Simulation summary

Within DFT-r2SCAN, RbKFe4S6 in Amm2 is found to have a magnitude of the K quadrupole coupling constant of 0.582 MHz, a highest-frequency K NQR line of 0.291 MHz, a V$_{zz}$(Fe) of 3.03 ×10²¹ V/m² and a Fe quadrupolar asymmetry parameter η$_{Q}$ of 0.43.
Within DFT-r2SCAN, HfAsSe in Immm is found to have a magnitude of the As quadrupole coupling constant of 163 MHz, a highest-frequency As NQR line of 83.5 MHz, a V$_{zz}$(Se) of -2.46 ×10²¹ V/m² and a Se quadrupolar asymmetry parameter η$_{Q}$ of 0.83.
GaCrTiC in P-6m2 was studied in DFT-r2SCAN, where its magnitude of the Cr quadrupole coupling constant equals 3.59 MHz, its highest-frequency Cr NQR line equals 1.80 MHz, its V$_{zz}$(C) equals 0.17 ×10²¹ V/m² and its C quadrupolar asymmetry parameter η$_{Q}$ equals 0.00.
Within DFT-r2SCAN, InZr$_{2}$Hf in P4/mmm is found to have a magnitude of the Zr quadrupole coupling constant of 12.6 MHz, a highest-frequency Zr NQR line of 3.79 MHz, a V$_{zz}$(In) of -0.97 ×10²¹ V/m², an In quadrupolar asymmetry parameter η$_{Q}$ of 0.00, a magnitude of the In quadrupole coupling constant of 18.0 MHz and a highest-frequency In NQR line of 3.00 MHz.
Within r2SCAN+U, CoCrO3 in R-3 is found to have a magnitude of the Cr quadrupole coupling constant of 1.84 MHz, a highest-frequency Cr NQR line of 0.921 MHz, a V$_{zz}$(O) of -5.91 ×10²¹ V/m², an O quadrupolar asymmetry parameter η$_{Q}$ of 0.14, a magnitude of the O quadrupole coupling constant of 3.66 MHz and a highest-frequency O NQR line of 1.09 MHz.
Within DFT-r2SCAN, CuTi$_{5}$Sb$_{2}$ in I4/mcm is found to have a magnitude of the Sb quadrupole coupling constant of 158 MHz and a highest-frequency Sb NQR line of 43.0 MHz.
Within DFT-r2SCAN, HfGeTe in P4/nmm is found to have a magnitude of the Ge quadrupole coupling constant of 79.0 MHz, a highest-frequency Ge NQR line of 13.2 MHz, a V$_{zz}$(Te) of -6.01 ×10²¹ V/m² and a Te quadrupolar asymmetry parameter η$_{Q}$ of 0.00.
Within DFT-r2SCAN, AgMg$_{2}$Ba in Cmcm is found to have a magnitude of the Mg quadrupole coupling constant of 4.52 MHz, a highest-frequency Mg NQR line of 1.26 MHz, a V$_{zz}$(Ag) of 11.1 ×10²¹ V/m² and an Ag quadrupolar asymmetry parameter η$_{Q}$ of 0.47.
Ir$_{4}$Ni$_{2}$Hf$_{2}$B in I4/mmm was studied in DFT-r2SCAN, where its magnitude of the Ni quadrupole coupling constant equals 7.59 MHz, its highest-frequency Ni NQR line equals 3.80 MHz, its V$_{zz}$(B) equals 0.69 ×10²¹ V/m², its B quadrupolar asymmetry parameter η$_{Q}$ equals 0.00, its magnitude of the B quadrupole coupling constant equals 0.672 MHz and its highest-frequency B NQR line equals 0.336 MHz.
Within r2SCAN+rVV10, TmSrNaCl$_{6}$ in P-31c is found to have a magnitude of the Sr quadrupole coupling constant of 23.0 MHz, a highest-frequency Sr NQR line of 3.84 MHz, a V$_{zz}$(Cl) of -4.43 ×10²¹ V/m², a Cl quadrupolar asymmetry parameter η$_{Q}$ of 0.71, a magnitude of the Cl quadrupole coupling constant of 8.76 MHz and a highest-frequency Cl NQR line of 4.73 MHz.
ZnC4N2S4O8F12 in P21/c was studied in r2SCAN+rVV10, where its magnitude of the N quadrupole coupling constant equals 4.44 MHz and its highest-frequency N NQR line equals 3.67 MHz.
CuVTi$_{2}$N in P4/mmm was studied in DFT-r2SCAN, where its magnitude of the V quadrupole coupling constant equals 12.0 MHz, its highest-frequency V NQR line equals 2.57 MHz, its V$_{zz}$(Cu) equals -0.86 ×10²¹ V/m², its Cu quadrupolar asymmetry parameter η$_{Q}$ equals 0.00, its magnitude of the Cu quadrupole coupling constant equals 4.58 MHz and its highest-frequency Cu NQR line equals 2.29 MHz.
Within DFT-r2SCAN, NbAlB4 in P6/mmm is found to have a magnitude of the Al quadrupole coupling constant of 2.96 MHz, a highest-frequency Al NQR line of 0.887 MHz, a V$_{zz}$(B) of 0.66 ×10²¹ V/m², a B quadrupolar asymmetry parameter η$_{Q}$ of 0.00, a magnitude of the B quadrupole coupling constant of 0.646 MHz and a highest-frequency B NQR line of 0.323 MHz.
Within DFT-r2SCAN, Rh$_{2}$MgSr$_{2}$ in Immm is found to have a magnitude of the Mg quadrupole coupling constant of 12.5 MHz, a highest-frequency Mg NQR line of 3.54 MHz, a V$_{zz}$(Rh) of -6.99 ×10²¹ V/m² and a Rh quadrupolar asymmetry parameter η$_{Q}$ of 0.01.
Within DFT-r2SCAN, Al$_{3}$MgSr$_{2}$Ge$_{4}$ in P-4m2 is found to have a magnitude of the Mg quadrupole coupling constant of 0.836 MHz and a highest-frequency Mg NQR line of 0.251 MHz.
GaCaSrGe in Amm2 was studied in DFT-r2SCAN, where its magnitude of the Ca quadrupole coupling constant equals 1.20 MHz, its highest-frequency Ca NQR line equals 0.257 MHz, its V$_{zz}$(Ga) equals -3.27 ×10²¹ V/m², its Ga quadrupolar asymmetry parameter η$_{Q}$ equals 0.21, its magnitude of the Ga quadrupole coupling constant equals 13.5 MHz and its highest-frequency Ga NQR line equals 6.80 MHz.
Within DFT-r2SCAN, scheelite NbLuO$_{4}$ in I4$_{1}$/a is found to have a magnitude of the Nb quadrupole coupling constant of 68.7 MHz, a highest-frequency Nb NQR line of 11.4 MHz, a V$_{zz}$(O) of 1.53 ×10²¹ V/m², an O quadrupolar asymmetry parameter η$_{Q}$ of 0.18, a magnitude of the O quadrupole coupling constant of 0.950 MHz and a highest-frequency O NQR line of 0.283 MHz.
Within DFT-r2SCAN, HfSc$_{2}$N$_{3}$ in P-3m1 is found to have a magnitude of the Hf quadrupole coupling constant of 36.1 MHz and a highest-frequency Hf NQR line of 7.74 MHz.
Within r2SCAN+rVV10, C$_{8}$H$_{4}$KNO$_{2}$ in P2$_{1}$/c is found to have a magnitude of the N quadrupole coupling constant of 2.58 MHz and a highest-frequency N NQR line of 2.44 MHz.
Within DFT-r2SCAN, Fe$_{5}$Zr$_{2}$B$_{4}$ in Fmmm is found to have a magnitude of the B quadrupole coupling constant of 1.02 MHz and a highest-frequency B NQR line of 0.540 MHz.
ZrMoSi in Pnma was studied in DFT-r2SCAN, where its magnitude of the Mo quadrupole coupling constant equals 3.42 MHz, its highest-frequency Mo NQR line equals 0.914 MHz, its V$_{zz}$(Si) equals -1.44 ×10²¹ V/m² and its Si quadrupolar asymmetry parameter η$_{Q}$ equals 0.39.
Within DFT-r2SCAN, MoV$_{2}$B$_{6}$ in P6/mmm is found to have a magnitude of the Mo quadrupole coupling constant of 2.46 MHz, a highest-frequency Mo NQR line of 0.739 MHz, a V$_{zz}$(B) of 0.27 ×10²¹ V/m², a B quadrupolar asymmetry parameter η$_{Q}$ of 0.62, a magnitude of the B quadrupole coupling constant of 0.270 MHz and a highest-frequency B NQR line of 0.143 MHz.
ScCr6Si6 in P6/mmm was studied in DFT-r2SCAN, where its magnitude of the Cr quadrupole coupling constant equals 17.9 MHz and its highest-frequency Cr NQR line equals 9.14 MHz.
ordered Hf$_{0.5}$Ti$_{0.5}$NiCuGa in P-4m2 was studied in DFT-r2SCAN, where its magnitude of the Ti quadrupole coupling constant equals 5.48 MHz, its highest-frequency Ti NQR line equals 1.18 MHz, its V$_{zz}$(Ni) equals 0.77 ×10²¹ V/m², its Ni quadrupolar asymmetry parameter η$_{Q}$ equals 0.83, its magnitude of the Ni quadrupole coupling constant equals 3.00 MHz and its highest-frequency Ni NQR line equals 1.67 MHz.
Ga$_{3}$Pt$_{4}$NiLa$_{2}$ in P-4m2 was studied in DFT-r2SCAN, where its magnitude of the Ni quadrupole coupling constant equals 11.2 MHz and its highest-frequency Ni NQR line equals 5.62 MHz.
Within DFT-r2SCAN, Ni$_{7}$NbAs$_{2}$ in I4/mmm is found to have a magnitude of the As quadrupole coupling constant of 21.0 MHz and a highest-frequency As NQR line of 10.5 MHz.
Rh$_{4}$MgSr$_{2}$As$_{3}$ in P-4m2 was studied in DFT-r2SCAN, where its magnitude of the Mg quadrupole coupling constant equals 0.652 MHz and its highest-frequency Mg NQR line equals 0.196 MHz.
SrS2 in C2/c was studied in r2SCAN+rVV10, where its magnitude of the S quadrupole coupling constant equals 45.1 MHz and its highest-frequency S NQR line equals 22.6 MHz.
LaNiRhAl2 in P4/nmm was studied in DFT-r2SCAN, where its magnitude of the Ni quadrupole coupling constant equals 4.07 MHz, its highest-frequency Ni NQR line equals 2.04 MHz, its V$_{zz}$(Rh) equals 11.8 ×10²¹ V/m² and its Rh quadrupolar asymmetry parameter η$_{Q}$ equals 0.00.
TaVCoPt in Pmmm was studied in DFT-r2SCAN, where its magnitude of the V quadrupole coupling constant equals 2.33 MHz, its highest-frequency V NQR line equals 0.498 MHz, its V$_{zz}$(Co) equals 1.12 ×10²¹ V/m², its Co quadrupolar asymmetry parameter η$_{Q}$ equals 0.96, its magnitude of the Co quadrupole coupling constant equals 11.3 MHz and its highest-frequency Co NQR line equals 2.19 MHz.
Within DFT-r2SCAN, SrMnNiP2 in I-4m2 is found to have a magnitude of the Mn quadrupole coupling constant of 28.5 MHz, a highest-frequency Mn NQR line of 8.56 MHz, a V$_{zz}$(Ni) of 2.09 ×10²¹ V/m², a Ni quadrupolar asymmetry parameter η$_{Q}$ of 0.00, a magnitude of the Ni quadrupole coupling constant of 8.20 MHz and a highest-frequency Ni NQR line of 4.10 MHz.
Within DFT-r2SCAN, ordered V$_{2}$Ga$_{0.5}$Al$_{0.5}$ in Cmmm is found to have a magnitude of the Al quadrupole coupling constant of 7.96 MHz and a highest-frequency Al NQR line of 2.38 MHz.